formula & symmetry & theory & remark & result \\
\hline
triclinic Ag2 Cd1 Ga2 S8 Zn3 & P1 & r²SCAN & signs depend on the cell's orientation & d$_{11}$ 3.8 pC/N; d$_{12}$ -2.4 pC/N; d$_{13}$ -2.1 pC/N; d$_{14}$ 0.0 pC/N; d$_{15}$ -0.6 pC/N; d$_{16}$ -0.3 pC/N \\
monoclinic Fe1 O9 P3 & Cc & r2SCAN+U and HSE06 & signs depend on the cell's orientation & d$_{31}$ -0.2 pC/N; d$_{32}$ 0.4 pC/N; d$_{33}$ -0.3 pC/N; d$_{35}$ -0.4 pC/N \\
monoclinic Ag1 Ga1 P2 S6 & C2 & r2SCAN+rVV10 and r2SCAN & signs depend on the cell's orientation & d$_{14}$ -3.7 pC/N; d$_{16}$ -2.3 pC/N; d$_{21}$ -1.2 pC/N; d$_{22}$ 1.1 pC/N; d$_{23}$ 0.5 pC/N; d$_{25}$ 1.9 pC/N \\
SrCuIrO6 & C2 & r2SCAN and HSE06 & signs depend on the cell's orientation & d$_{14}$ -1.3 pC/N; d$_{16}$ 3.0 pC/N; d$_{21}$ -6.7 pC/N; d$_{22}$ 3.5 pC/N; d$_{23}$ 3.8 pC/N; d$_{25}$ 12.7 pC/N \\